With r²SCAN+rVV10, we obtain for cubic CdSe (space group F4̄3m) a mean phonon frequency (Cd) of 99 cm-1 and a mean phonon frequency (Se) of 148 cm-1.

With r²SCAN+rVV10, we obtain for Bi₂S₃ (space group R3̄m) a mean phonon frequency (Bi) of 76 cm-1 and a mean phonon frequency (S) of 198 cm-1.